First-principles data

- gamma-TiCu: r²SCAN cell volume V 56.40 Å³, number of atoms in the cell 4, volume per atom 14.10 Å³
- cubic BaCl2 (Fm-3m, No. 225): r²SCAN cell volume V (Z = 4) 394.4 Å³
- V2Si2O7 (P-1): r²SCAN cell volume V 118.5 Å³, number of atoms in the cell 11
- tetragonal cesium rubidium potassium iodide Cs2RbKI4 (P4/mmm, No. 123): r²SCAN+rVV10 cell volume V (8 atoms) 346.2 Å³
- PbNS3 (R-3): rev-vdW-DF2 cell volume V (hexagonal axes, Z = 6) 613.8 Å³, volume per atom 20.46 Å³
- orthorhombic intermetallic BaGa (Cmcm, No. 63): HSE cell volume V 285.6 Å³, number of formula units Z 4
- CsCl-type CaPd (Pm-3m, No. 221): GGA-PBE cell volume V 44.21 Å³, number of atoms in the cell 2, volume per atom 22.11 Å³
- K3P (P63/mmc): revPBE cell volume V 301.4 Å³, number of formula units Z 2, volume per atom 37.68 Å³
- tetragonal erbium rhodium boride ErRh4B4 (P42/nmc, No. 137): GGA-PBE cell volume V (Z = 2) 210.2 Å³
- B2 VRu: MS-PBEl cell volume V (2 atoms) 26.76 Å³
- triclinic Fe2SeS2 (P-1, No. 2): r²SCAN+rVV10 cell volume V (80 atoms) 1335 Å³, volume per atom 16.69 Å³
- Ti3Co3GeSi2 (P-6): r²SCAN cell volume V (Z = 1) 116.6 Å³